Simulation summary

With r²SCAN+rVV10, we obtain for InAsO4 (I41/a) a volume of the conventional unit cell (Z = 4) of 260.0 Å³. With GGA-PBEsol, we obtain for NdNaOS (#129) a volume of the conventional unit cell (Z = 2) of 145.5 Å³. With GGA-PBE, we obtain for ZnCdGa4O8 (#216) a volume of the conventional unit cell (56 atoms) of 645.4 Å³. Calculations on TiTaSb (#139) with r²SCAN+SOC yield a volume of the conventional unit cell of 233.2 Å³ and a number of atoms in the cell of 12. With GGA-PBE, we obtain for Te2MoO9 (#65) a volume of the conventional unit cell of 359.0 Å³ and a number of atoms in the cell of 24. With r²SCAN+U, we obtain for Ba5Co5O14 (#164) a volume of the conventional unit cell (24 atoms) of 330.0 Å³. Calculations on K4ZnSb2 (#166) with PET-OMAD-S (machine-learned potential) yield a volume of the conventional unit cell (hexagonal axes, 21 atoms) of 869.0 Å³. With r²SCAN+U, we obtain for Li5Al3Mo2O10 (#36) a volume of the conventional unit cell of 704.0 Å³ and a number of atoms in the cell of 80. With GGA-PBE, we obtain for silica (#139) a volume of the conventional unit cell (Z = 8) of 435.0 Å³ and a volume per atom of 18.13 Å³. Calculations on MoP (P-6m2) with GGA-PBEsol yield a volume of the conventional unit cell of 28.21 Å³ and a number of atoms in the cell of 2. Calculations on beta-brass (CuZn) with revPBE yield a volume of the conventional unit cell (2 atoms) of 26.74 Å³ and a volume per atom of 13.37 Å³. With PBE+D3(BJ), we obtain for Al2Se3 (P-3m1) a volume of the conventional unit cell of 106.8 Å³ and a number of atoms in the cell of 5.